Pm-3m ScPt3(110) on R-3m CuCrO2(01-12) by r²SCAN+rVV10 (remark: this method failed a lab check: work of separation) -> work of separation 1.91 J/m²
hexagonal NbN (10-10) on tetragonal Y2Ge2O7 (100) by r²SCAN+rVV10 (remark: this method failed a lab check: work of separation) -> work of separation 1.12 J/m²
hexagonal C (0001) on cubic LaMg2 (111) by r²SCAN+rVV10 -> work of separation 0.889 J/m², shortest distance across 2.66 Å, contact potential 1.21 eV
rhombohedral InF3 (10-14) on cubic InAs (110) by r²SCAN+rVV10 -> work of separation 0.983 J/m², shortest distance across 2.18 Å, interface dipole 1.36 eV
rhombohedral Bi3Se4 (0001) on AlB2-type YSi2 (10-11) by r²SCAN+rVV10 -> work of separation 0.839 J/m², shortest distance across 2.74 Å, contact potential 0.551 eV
B2 ErMg (110) on trigonal Co2AlSi2 (11-20) by r²SCAN+rVV10 -> work of separation 2.99 J/m², shortest distance across 2.46 Å, contact potential -1.24 eV
tetragonal Si3Ge (210) [diamond structure (310)] on orthorhombic SiSe2 (110) by r²SCAN+rVV10 -> work of separation 0.16 J/m², shortest distance across 2.54 Å, interface dipole 0.78 eV
tetragonal Zr2Si (001) on half-Heusler YPtSb (100) by r²SCAN+rVV10 (remark: this method failed a lab check: work of separation) -> work of separation 2.52 J/m²
tetragonal Ti5Te4 (100) on ferroelectric orthorhombic HfO2 (110) by r²SCAN+rVV10 (remark: this method failed a lab check: work of separation) -> work of separation 0.75 J/m²
fcc Au (111) on tetragonal Bi2O2Se (101), coincidence cell 2 by r²SCAN+rVV10 (remark: this method failed a lab check: work of separation) -> work of separation 0.685 J/m²
fcc Pt (111) on trirutile Bi2MgO6 (101), coincidence cell 2 by r²SCAN+rVV10 (remark: this method failed a lab check: work of separation) -> work of separation 2.57 J/m²
fcc Pt (111) on rhombohedral Sb2Te2Se (0001) by r²SCAN+rVV10 (remark: this method failed a lab check: work of separation) -> work of separation 1.53 J/m²
P63/mmc Hf(0001) on I4/mcm CuAl2(110) by r²SCAN+rVV10 -> work of separation 3.44 J/m², shortest distance across 2.70 Å, contact potential 0.151 eV
Pm-3m KMgF3(100) on Pnma Sb2Se3(100) by r²SCAN+rVV10 -> work of separation 0.245 J/m², shortest distance across 2.76 Å, interface dipole 0.0946 eV
orthorhombic Sb2Se3 (100) on hexagonal LaSeF (10-10) by r²SCAN+rVV10 -> work of separation 0.200 J/m², shortest distance across 2.64 Å, interface dipole -0.127 eV
hexagonal TaSi2 (0001) on cubic FeNi3 (111) by r²SCAN+rVV10 -> work of separation 4.74 J/m², shortest distance across 2.28 Å, contact potential -0.803 eV